Simulation summary

At the PBEsol+DMFT level, PdV₂Te₆ in C2/m, #12 shows a γ of 27.513 mJ/(mol K²). According to r2SCAN, TiIrZnAl in F-43m has a heat capacity Cv at 50 K of 25.2 J/(mol K), a heat capacity Cv at 100 K of 54.0 J/(mol K), a heat capacity Cv at 200 K of 82.0 J/(mol K), a heat capacity Cv at 298 K of 90.8 J/(mol K), a heat capacity Cv at 600 K of 97.6 J/(mol K) and a heat capacity Cv at 1000 K of 98.8 J/(mol K). According to r2SCAN+rVV10, AgSn₂As₃ in Cc, #9 has a heat capacity Cv at 50 K of 59.4 J/(mol K), a heat capacity Cv at 100 K of 105.0 J/(mol K), a heat capacity Cv at 200 K of 135.0 J/(mol K), a heat capacity Cv at 298 K of 142.8 J/(mol K), a heat capacity Cv at 600 K of 148.2 J/(mol K) and a heat capacity Cv at 1000 K of 148.8 J/(mol K). According to PBEsol+DMFT, La₂Ni₃ZnSb₄ in P4̄m2, #115 has a γ of 10.35 mJ/(mol K²). According to r2SCAN, Ni₇GaAs₂ in I4/mmm, #139 has an energy above the hull (EAH) of 23 meV atom⁻¹, an atomisation energy per atom of 4.37 eV per atom, a density of states at the Fermi level of 0.35 per eV per atom, a band-structure Sommerfeld coefficient γ_band of 8.2 mJ/(mol K²) and a volumetric mass density of 8.50 g cm⁻³. At the r2SCAN level, Sc₄Rh₂PdCu in R3̄m, #166 shows an energy above the hull (EAH) of 14 meV atom⁻¹, an atomisation energy per atom of 5.19 eV per atom, a density of states at the Fermi level of 0.55 per eV per atom, a band-structure Sommerfeld coefficient γ_band of 10.40 mJ/(mol K²) and a volumetric mass density of 6.79 g cm⁻³. According to r2SCAN, ScCo2Sn2 in Pmmn has an energy above the hull (EAH) of 65 meV atom⁻¹, an atomisation energy per atom of 4.23 eV per atom, a density of states at the Fermi level of 0.54 per eV per atom, a band-structure Sommerfeld coefficient γ_band of 6.35 mJ/(mol K²), a volumetric mass density of 7.55 g cm⁻³ and a DFT+SOC formation energy of -0.225 eV per atom. Measurements on MgWO4 (P2/c) find a standard entropy of 101.2 J/(mol K) (monoclinic, 298 K). At the r2SCAN level, MgWO₄ (magnesium tungsten oxide) in P2/c, #13 shows a S_vib(50 K) of 7.2 J/(mol K), a S_vib(100 K) of 24.6 J/(mol K), a S_vib(200 K) of 67.2 J/(mol K), a S_vib(298 K) of 105.6 J/(mol K), a S_vib(600 K) of 192.0 J/(mol K) and a S_vib(1000 K) of 263.4 J/(mol K).